First-principles data

According to optB88-vdW, Sc2SbSe (#59) has a cell volume (8 atoms) of 188.7 Å³.
According to r²SCAN, Nb8FeSi3 (#89) has a conventional cell volume (12 atoms) of 194.6 Å³ and a volume per atom of 16.22 Å³.